DFT (r2SCAN) predicts that Rh4IrIn5 (P4/mmm) has a plasma energy ħω_p of 5.16 eV, a vF,rms of 7.62 ×10⁵ m/s, a ρλ of 15.3 ×10⁻¹⁶ Ω m², a minimum unscreened plasma frequency of 4.74 eV, a largest principal value of ωp of 5.90 eV and a figure of merit ρλ along the optimal transport axis of 10.4 ×10⁻¹⁶ Ω m². DFT (r2SCAN) predicts that Na₂Ag₃Cd (R3̄m) has a plasma energy ħω_p of 4.51 eV, a vF,rms of 7.87 ×10⁵ m/s, a ρλ of 20.3 ×10⁻¹⁶ Ω m², a minimum unscreened plasma frequency of 4.43 eV, a largest principal value of ωp of 4.55 eV and a figure of merit ρλ along the optimal transport axis of 19.9 ×10⁻¹⁶ Ω m². DFT (r2SCAN) gives Ti₄In₂C (I4₁/amd) a plasma energy ħω_p of 2.15 eV, a vF,rms of 2.66 ×10⁵ m/s, a ρλ of 29.4 ×10⁻¹⁶ Ω m², a minimum unscreened plasma frequency of 2.11 eV, a largest principal value of ωp of 2.23 eV and a figure of merit ρλ along the optimal transport axis of 29.2 ×10⁻¹⁶ Ω m². DFT (r2SCAN) gives ordered BaMg₀.₈Zn₀.₂ (P4/mmm) a plasma energy ħω_p of 3.72 eV, a vF,rms of 5.25 ×10⁵ m/s, a ρλ of 19.4 ×10⁻¹⁶ Ω m², a minimum unscreened plasma frequency of 3.47 eV, a largest principal value of ωp of 3.83 eV and a figure of merit ρλ along the optimal transport axis of 17.6 ×10⁻¹⁶ Ω m². DFT (r2SCAN) predicts that ScTi2Pd8 (C2/m) has a plasma energy ħω_p of 2.71 eV, a vF,rms of 2.81 ×10⁵ m/s, a ρλ of 20.4 ×10⁻¹⁶ Ω m², a minimum unscreened plasma frequency of 2.28 eV, a largest principal value of ωp of 2.94 eV and a figure of merit ρλ along the optimal transport axis of 17.5 ×10⁻¹⁶ Ω m². DFT (r2SCAN) predicts that Y₂ScGa₂ (P4/mbm) has a plasma energy ħω_p of 2.00 eV, a vF,rms of 2.39 ×10⁵ m/s, a ρλ of 31.2 ×10⁻¹⁶ Ω m², a minimum unscreened plasma frequency of 1.59 eV, a largest principal value of ωp of 2.63 eV and a figure of merit ρλ along the optimal transport axis of 18.6 ×10⁻¹⁶ Ω m². r²SCAN+rVV10 predicts that BaTeSe₂ (C222) has a plasma energy ħω_p of 3.52 eV, a vF,rms of 9.73 ×10⁵ m/s, a ρλ of 39.1 ×10⁻¹⁶ Ω m², a minimum unscreened plasma frequency of 0.30 eV, a largest principal value of ωp of 5.62 eV and a figure of merit ρλ along the optimal transport axis of 15.5 ×10⁻¹⁶ Ω m². DFT (r2SCAN) predicts that Co₁₀GaB₃ (Fm3̄m) has a plasma energy ħω_p of 2.41 eV, a vF,rms of 1.54 ×10⁵ m/s, a ρλ of 18.8 ×10⁻¹⁶ Ω m² and a current spin polarization of 63 %. DFT (r2SCAN) predicts that ScIn2S4 (Imma) has a plasma energy ħω_p of 2.90 eV, a vF,rms of 4.38 ×10⁵ m/s, a ρλ of 26.1 ×10⁻¹⁶ Ω m², a minimum unscreened plasma frequency of 2.87 eV, a largest principal value of ωp of 2.96 eV and a figure of merit ρλ along the optimal transport axis of 25.0 ×10⁻¹⁶ Ω m². DFT (r2SCAN) gives Mn₂ZrAl (Fm3̄m) a plasma energy ħω_p of 4.97 eV, a vF,rms of 4.48 ×10⁵ m/s, a ρλ of 9.23 ×10⁻¹⁶ Ω m² and a current spin polarization of 4 %. r²SCAN+U predicts that Ba3YFe2O8 (P-3m1) has a plasma energy ħω_p of 0.81 eV, a vF,rms of 0.72 ×10⁵ m/s, a ρλ of 57.8 ×10⁻¹⁶ Ω m², a minimum unscreened plasma frequency of 0.75 eV, a largest principal value of ωp of 0.84 eV and a figure of merit ρλ along the optimal transport axis of 55.4 ×10⁻¹⁶ Ω m². r²SCAN+rVV10 predicts that Y₃ScTe₄ (Cmmm) has a plasma energy ħω_p of 5.09 eV, a vF,rms of 6.73 ×10⁵ m/s, a ρλ of 13.4 ×10⁻¹⁶ Ω m², a minimum unscreened plasma frequency of 5.05 eV, a largest principal value of ωp of 5.13 eV and a figure of merit ρλ along the optimal transport axis of 13.2 ×10⁻¹⁶ Ω m². DFT (r2SCAN) predicts that WMo₂Cr₃ (Cmmm) has a plasma energy ħω_p of 6.06 eV, a vF,rms of 6.50 ×10⁵ m/s, a ρλ of 9.23 ×10⁻¹⁶ Ω m², a minimum unscreened plasma frequency of 5.81 eV, a largest principal value of ωp of 6.21 eV and a figure of merit ρλ along the optimal transport axis of 8.71 ×10⁻¹⁶ Ω m². DFT (r2SCAN) predicts that Ca₃Co₂Ge₄ (C2/m) has a plasma energy ħω_p of 1.82 eV, a vF,rms of 2.29 ×10⁵ m/s, a ρλ of 37.1 ×10⁻¹⁶ Ω m², a minimum unscreened plasma frequency of 1.53 eV, a largest principal value of ωp of 2.09 eV and a figure of merit ρλ along the optimal transport axis of 28.3 ×10⁻¹⁶ Ω m². DFT (r2SCAN) predicts that BaSr₂Ga₂Sn₂ (Immm) has a plasma energy ħω_p of 2.32 eV, a vF,rms of 4.83 ×10⁵ m/s, a ρλ of 45.9 ×10⁻¹⁶ Ω m², a minimum unscreened plasma frequency of 1.05 eV, a largest principal value of ωp of 2.90 eV and a figure of merit ρλ along the optimal transport axis of 28.7 ×10⁻¹⁶ Ω m². DFT (r2SCAN) predicts that YNiSiN (P4/nmm) has a plasma energy ħω_p of 3.62 eV, a vF,rms of 4.05 ×10⁵ m/s, a ρλ of 16.6 ×10⁻¹⁶ Ω m², a minimum unscreened plasma frequency of 2.94 eV, a largest principal value of ωp of 3.92 eV and a figure of merit ρλ along the optimal transport axis of 14.3 ×10⁻¹⁶ Ω m². DFT (r2SCAN) predicts that Ba₃Ga₂Al₄ (P6̄m2) has a plasma energy ħω_p of 1.67 eV, a vF,rms of 2.67 ×10⁵ m/s, a ρλ of 56.2 ×10⁻¹⁶ Ω m², a minimum unscreened plasma frequency of 0.56 eV, a largest principal value of ωp of 2.01 eV and a figure of merit ρλ along the optimal transport axis of 39.9 ×10⁻¹⁶ Ω m². DFT (r2SCAN) predicts that La₂FeRuAs₂O₂ (P4̄m2) has a plasma energy ħω_p of 0.69 eV, a vF,rms of 2.74 ×10⁵ m/s, a ρλ of 308 ×10⁻¹⁶ Ω m², a minimum unscreened plasma frequency of 0.11 eV, a largest principal value of ωp of 0.85 eV and a figure of merit ρλ along the optimal transport axis of 208 ×10⁻¹⁶ Ω m². DFT (r2SCAN) predicts that YSc12Al3 (P4/mmm) has a plasma energy ħω_p of 1.88 eV, a vF,rms of 1.91 ×10⁵ m/s, a ρλ of 28.6 ×10⁻¹⁶ Ω m², a minimum unscreened plasma frequency of 1.58 eV, a largest principal value of ωp of 2.02 eV and a figure of merit ρλ along the optimal transport axis of 25.4 ×10⁻¹⁶ Ω m². DFT (r2SCAN) predicts that Ca₂Rh₃IrAs₄ (P4̄m2) has a plasma energy ħω_p of 3.72 eV, a vF,rms of 4.73 ×10⁵ m/s, a ρλ of 17.9 ×10⁻¹⁶ Ω m², a minimum unscreened plasma frequency of 1.38 eV, a largest principal value of ωp of 4.45 eV and a figure of merit ρλ along the optimal transport axis of 12.5 ×10⁻¹⁶ Ω m². r²SCAN+U+rVV10 gives Cu₂PtF₆ (C2/c) a plasma energy ħω_p of 1.90 eV, a vF,rms of 2.46 ×10⁵ m/s, a ρλ of 51.6 ×10⁻¹⁶ Ω m², a minimum unscreened plasma frequency of 0.20 eV, a largest principal value of ωp of 3.12 eV and a figure of merit ρλ along the optimal transport axis of 25.1 ×10⁻¹⁶ Ω m². DFT (r2SCAN) predicts that CaLaZn₁₀ (Pmmm) has a plasma energy ħω_p of 4.75 eV, a vF,rms of 6.86 ×10⁵ m/s, a ρλ of 16.2 ×10⁻¹⁶ Ω m², a minimum unscreened plasma frequency of 3.77 eV, a largest principal value of ωp of 5.75 eV and a figure of merit ρλ along the optimal transport axis of 12.2 ×10⁻¹⁶ Ω m². DFT (r2SCAN) predicts that MgHf₄GaC₂ (P6̄m2) has a plasma energy ħω_p of 4.04 eV, a vF,rms of 5.45 ×10⁵ m/s, a ρλ of 17.7 ×10⁻¹⁶ Ω m², a minimum unscreened plasma frequency of 1.50 eV, a largest principal value of ωp of 4.83 eV and a figure of merit ρλ along the optimal transport axis of 12.8 ×10⁻¹⁶ Ω m². DFT (r2SCAN) predicts that YZnGe (P6₃/mmc) has a plasma energy ħω_p of 2.62 eV, a vF,rms of 5.51 ×10⁵ m/s, a ρλ of 41.0 ×10⁻¹⁶ Ω m², a minimum unscreened plasma frequency of 1.81 eV, a largest principal value of ωp of 2.95 eV and a figure of merit ρλ along the optimal transport axis of 33.0 ×10⁻¹⁶ Ω m². DFT (r2SCAN) gives VPd₃ (I4/mmm) a plasma energy ħω_p of 3.25 eV, a vF,rms of 2.40 ×10⁵ m/s, a ρλ of 13.1 ×10⁻¹⁶ Ω m², a minimum unscreened plasma frequency of 2.37 eV, a largest principal value of ωp of 3.61 eV and a figure of merit ρλ along the optimal transport axis of 10.8 ×10⁻¹⁶ Ω m². DFT (r2SCAN) gives La2CuPN (P21/m) a plasma energy ħω_p of 2.31 eV, a vF,rms of 3.09 ×10⁵ m/s, a ρλ of 29.9 ×10⁻¹⁶ Ω m², a minimum unscreened plasma frequency of 1.58 eV, a largest principal value of ωp of 2.83 eV and a figure of merit ρλ along the optimal transport axis of 21.5 ×10⁻¹⁶ Ω m². DFT (r2SCAN) gives ZrTiAuIn (P4mm) a plasma energy ħω_p of 4.35 eV, a vF,rms of 4.40 ×10⁵ m/s, a ρλ of 12.1 ×10⁻¹⁶ Ω m², a minimum unscreened plasma frequency of 3.21 eV, a largest principal value of ωp of 4.82 eV and a figure of merit ρλ along the optimal transport axis of 9.88 ×10⁻¹⁶ Ω m². DFT (r2SCAN) predicts that YRh2Sn (P63/mmc) has a plasma energy ħω_p of 4.02 eV, a vF,rms of 4.39 ×10⁵ m/s, a ρλ of 14.8 ×10⁻¹⁶ Ω m², a minimum unscreened plasma frequency of 3.15 eV, a largest principal value of ωp of 4.38 eV and a figure of merit ρλ along the optimal transport axis of 12.5 ×10⁻¹⁶ Ω m². DFT (r2SCAN) gives CoSbS₂ (R3̄m) a plasma energy ħω_p of 5.34 eV, a vF,rms of 11.6 ×10⁵ m/s, a ρλ of 20.2 ×10⁻¹⁶ Ω m², a minimum unscreened plasma frequency of 1.68 eV, a largest principal value of ωp of 6.43 eV and a figure of merit ρλ along the optimal transport axis of 14.0 ×10⁻¹⁶ Ω m². r²SCAN+rVV10 gives La₆GeSe₅ (C2/m) a plasma energy ħω_p of 4.17 eV, a vF,rms of 6.42 ×10⁵ m/s, a ρλ of 18.8 ×10⁻¹⁶ Ω m², a minimum unscreened plasma frequency of 4.12 eV, a largest principal value of ωp of 4.20 eV and a figure of merit ρλ along the optimal transport axis of 18.5 ×10⁻¹⁶ Ω m². DFT (r2SCAN) predicts that UCo₂P₂ (P4/nmm) has a plasma energy ħω_p of 2.69 eV, a vF,rms of 3.00 ×10⁵ m/s, a ρλ of 22.1 ×10⁻¹⁶ Ω m², a minimum unscreened plasma frequency of 1.00 eV, a largest principal value of ωp of 3.21 eV and a figure of merit ρλ along the optimal transport axis of 15.5 ×10⁻¹⁶ Ω m². DFT (r2SCAN) predicts that V₁₂Pt₃As (Pmmm) has a plasma energy ħω_p of 2.05 eV, a vF,rms of 1.33 ×10⁵ m/s, a ρλ of 17.8 ×10⁻¹⁶ Ω m², a minimum unscreened plasma frequency of 1.70 eV, a largest principal value of ωp of 2.25 eV and a figure of merit ρλ along the optimal transport axis of 15.7 ×10⁻¹⁶ Ω m².